DFT results

## LuTa3O9 (space group P21/m)
r²SCAN results
crystallographic density D_x: 9.07 g cm⁻³
formation energy ΔE_cp relative to the most competing phases: 5 meV/atom
cohesive energy: 7.42 eV per atom

## Zn4GaSn (space group Pmmm)
r²SCAN results
crystallographic density D_x: 7.241 g cm⁻³
average nearest-neighbor distance: 2.731 Å
lattice parameter along the a axis: 2.921 Å
unit-cell edge length b: 3.940 Å
unit-cell edge length c: 8.965 Å
Sn-site bond length averaged over the 12 nearest neighbours: 3.045 Å

## Re2RuZn2P3 (space group Pnma)
r2SCAN+rVV10 results
crystallographic density D_x: 10.63 g cm⁻³
formation energy ΔE_cp relative to the most competing phases: 77 meV/atom
cohesive energy: 4.91 eV per atom
N(E_F): 0.43 per eV per atom

## SnS (space group R-3m)
r2SCAN+rVV10 results
crystallographic density D_x: 4.79 g cm⁻³
cohesive energy: 3.69 eV per atom
experimental value: SnS (Pnma): cohesive energy 682 kJ/mol, or 3.53 eV per atom (heats of formation); SnS (herzenbergite, Pnma): density 5.197 g/cm³ (calculated from X-ray cell)

## Mg2MnWN4 (space group Pmma)
r²SCAN results
crystallographic density D_x: 7.39 g cm⁻³
formation energy ΔE_cp relative to the most competing phases: 142 meV/atom
cohesive energy: 5.04 eV per atom

## Pm2SiO4Se (space group Pbcm)
r²SCAN results
crystallographic density D_x: 6.33 g cm⁻³
formation energy ΔE_cp relative to the most competing phases: -54 meV/atom

## amorphous Te0.61Ge0.2As0.19
r2SCAN+rVV10 results
remark: a learned potential made the glass
dens.: 5.378 g cm⁻³
Young's modulus (Y): 22.714 GPa
mean coordination number: 2.650
average bond length d_avg: 2.653 Å
formation energy: 0.080 eV per atom

## TlCuO (space group I41/acd)
r2SCAN+U results
crystallographic density D_x: 8.48 g cm⁻³

## FeAlTeO6 (space group P-421m)
r²SCAN results
crystallographic density D_x: 5.55 g cm⁻³
formation energy ΔE_cp relative to the most competing phases: 12 meV/atom
cohesive energy: 4.95 eV per atom

## rhombohedral Ca3SiO5
r²SCAN results
crystallographic density D_x: 3.09 g cm⁻³
formation energy ΔE_cp relative to the most competing phases: 52 meV/atom
cohesive energy: 6.04 eV per atom
experimental value: density 3.224 g/cm³ (hexagonal)

## amorphous Ge0.79Bi0.21O1.9
r2SCAN+rVV10 results
remark: a learned potential made the glass
mass density ρ_m: 4.90 g cm⁻³

## Ti3Cr3GaGe2 (space group Pnma)
r²SCAN results
crystallographic density D_x: 6.24 g cm⁻³
formation energy ΔE_cp relative to the most competing phases: 79 meV/atom
cohesive energy: 4.27 eV per atom
N(E_F): 0.55 per eV per atom